First-principles data

| Crystal | Space group | Theory | Result |
|---|---|---|---|
| tetragonal Ga1 Y1 Zr1 | I4/mmm | DFT-r2SCAN | per-atom electron population of the occupied Ga(4p) states 2.6; normalized first moment of the occupied Ga 4p projected density of states about EF -1.64 eV |
| monoclinic Ba1 Cs1 Nb1 Se4 | P2₁/m | r²SCAN+rVV10 | electron effective mass 1.90 m₀ |
| tetragonal Mn1 Rh1 Zn2 | I4/mmm | DFT-r2SCAN | average Bader charge of Mn 0.72 e; average Bader charge of Rh -0.89 e; average Bader charge of Zn 0.09 e |
| HfPtNi4 | F-43m | SevenNet-0 (machine-learned potential) | B0 210 GPa |